Simulation summary

According to DFT (r2SCAN), Mn3CoAs3 [Pnma] has a volume of 15.9 Å³/atom.
According to DFT (r2SCAN), Mn2CoB2 [P4/mbm] has an electrons per atom (filled shells, Mn 3d) of 5.7, a band centre from the Fermi level (filled shells, Mn 3d) of -2.80 eV, an electrons per atom (filled shells, Co 3d) of 7.7, a band centre from the Fermi level (filled shells, Co 3d) of -2.71 eV, an electrons per atom (filled shells, B 2p) of 2.8 and a band centre from the Fermi level (filled shells, B 2p) of -4.63 eV.
At the DFT (r2SCAN) level, BaAgInGe2 [No. 119] shows a nearest neighbours (Ge–Ge) of 2.53 Å, a nearest neighbours (Ag–Ge) of 2.80 Å, a nearest neighbours (In–Ge) of 2.80 Å and a nearest neighbours (Ba–Ge) of 3.57 Å.
At the r²SCAN+U level, α-sodium manganese(III) oxide [No. 12] (at 600 K) shows a lattice thermal conductivity within one 100 nm grain (a) of 3.2 W/(m K), a lattice thermal conductivity within one 100 nm grain (b) of 11 W/(m K) and a lattice thermal conductivity within one 100 nm grain (c) of 2.3 W/(m K).